Computed values

crystal & space group & theory & result \\
\hline
TlGa₂As₃ & I4̄m2 & PET-OMat-S (machine-learned potential) & unit-cell volume 316.5 Å³; number of formula units Z 2 \\
Y6Ge3Se2S & C2/m & DFT (PBEsol) & volume of the unit cell 564.3 Å³; number of formula units Z 2 \\
Tl₃Ge & P6₃/mmc & PET-OMAD-S (machine-learned potential) & volume of the conventional unit cell 208.6 Å³; number of formula units Z 2 \\
TaWRu₂ & Pmmm & DFT (PBE) & volume of the unit cell 62.08 Å³; number of formula units Z 1 \\